{"compound": "cubic HfIr₃(110)/cubic La₂Hf₂O₇(110)", "method": "r2SCAN+rVV10", "d_min (film–substrate) [Å]": 2.01, "dipole-induced potential shift at the interface [eV]": 1.11}
{"compound": "TaN(101̄0) [P6̄m2]/cubic CsPbBr₃(100)", "method": "r2SCAN+rVV10", "d_min (film–substrate) [Å]": 3.19, "dipole-induced potential shift at the interface [eV]": 0.48}
{"compound": "P6/mmm YB2(11-20) on P3121 Se(10-10)", "method": "r2SCAN+rVV10", "d_min (film–substrate) [Å]": 2.04, "dipole-induced potential shift at the interface [eV]": -1.73}
{"compound": "cubic Cu(100)/tetragonal ZrO₂(001)", "method": "r2SCAN+rVV10", "d_min (film–substrate) [Å]": 2.10, "dipole-induced potential shift at the interface [eV]": 0.325}
{"compound": "cubic LaRh₂(100)/cubic C(100)", "method": "r2SCAN+rVV10", "d_min (film–substrate) [Å]": 1.91}
{"compound": "I4/mmm MoSi2(001) on Pnma CaSnO3(001)", "method": "r2SCAN+rVV10", "d_min (film–substrate) [Å]": 1.61, "dipole-induced potential shift at the interface [eV]": 0.798}
{"compound": "rhombohedral Bi₃Se₄(0001)/cubic PbSe(111)", "method": "r2SCAN+rVV10", "d_min (film–substrate) [Å]": 3.35, "dipole-induced potential shift at the interface [eV]": 0.471}
{"compound": "P42/mnm MgF2(110) on Fd-3m Si(111), fit 3", "method": "r2SCAN+rVV10", "d_min (film–substrate) [Å]": 1.87}
{"compound": "tetragonal SmSF(001)/cubic Si(111), fit 3", "method": "r2SCAN+rVV10", "d_min (film–substrate) [Å]": 2.25}
{"compound": "Fd-3m LaPt2(110) on R-3m SrCN2(01-12)", "method": "r2SCAN+rVV10", "d_min (film–substrate) [Å]": 2.18, "dipole-induced potential shift at the interface [eV]": 1.02}
{"compound": "trigonal Sc₂C(0001)/hexagonal CdSe(0001)A", "method": "r2SCAN+rVV10", "d_min (film–substrate) [Å]": 2.61, "dipole-induced potential shift at the interface [eV]": 0.281}
{"compound": "cubic TiN(100)/cubic CdS(100)", "method": "r2SCAN+rVV10", "d_min (film–substrate) [Å]": 2.39, "dipole-induced potential shift at the interface [eV]": -1.09}
{"compound": "cubic Cu(110)/orthorhombic ZnAs(100)", "method": "r2SCAN+rVV10", "d_min (film–substrate) [Å]": 2.41, "dipole-induced potential shift at the interface [eV]": -0.660}
{"compound": "hexagonal V₂AlC(0001)/hexagonal WSe₂(0001)", "method": "r2SCAN+rVV10", "d_min (film–substrate) [Å]": 2.43, "dipole-induced potential shift at the interface [eV]": 0.73}
{"compound": "tetragonal Mn₂Au(001)/orthorhombic Ca₃Ti₂O₇(100)", "method": "r2SCAN+rVV10", "d_min (film–substrate) [Å]": 1.93, "dipole-induced potential shift at the interface [eV]": 2.32}
{"compound": "hexagonal ZrTe(112̄0)/cubic BaF₂(111)", "method": "r2SCAN+rVV10", "d_min (film–substrate) [Å]": 2.08, "dipole-induced potential shift at the interface [eV]": 1.62}
{"compound": "cubic NdS(100)/orthorhombic SrCaSn(001)", "method": "r2SCAN+rVV10", "d_min (film–substrate) [Å]": 2.91, "dipole-induced potential shift at the interface [eV]": -0.15}
{"compound": "cubic LaSn₃(110)/cubic ZrOS(110)", "method": "r2SCAN+rVV10", "d_min (film–substrate) [Å]": 2.40, "dipole-induced potential shift at the interface [eV]": -0.770}
{"compound": "cubic Ag(111)/rhombohedral KBrO₃(112̄0)", "method": "r2SCAN+rVV10", "d_min (film–substrate) [Å]": 2.46, "dipole-induced potential shift at the interface [eV]": 0.810}
{"compound": "hexagonal Ti₃Al(0001)/tetragonal Ba₂ZrS₄(001)", "method": "r2SCAN+rVV10", "d_min (film–substrate) [Å]": 2.35, "dipole-induced potential shift at the interface [eV]": 2.06}
{"compound": "cubic TiN(100)/cubic BaZrO₃(100), fit 2", "method": "r2SCAN+rVV10", "d_min (film–substrate) [Å]": 2.19, "dipole-induced potential shift at the interface [eV]": 0.679}
{"compound": "P63/mmc Tm(10-11) on Fm-3m CaO(100)", "method": "r2SCAN+rVV10", "d_min (film–substrate) [Å]": 2.26, "dipole-induced potential shift at the interface [eV]": 3.06}
{"compound": "tetragonal MgF₂(101)/monoclinic ZnSiO₃(100)", "method": "r2SCAN+rVV10", "d_min (film–substrate) [Å]": 1.95}
{"compound": "cubic Ag(110)/orthorhombic SrCaSi(001)", "method": "r2SCAN+rVV10", "d_min (film–substrate) [Å]": 2.49, "dipole-induced potential shift at the interface [eV]": 1.80}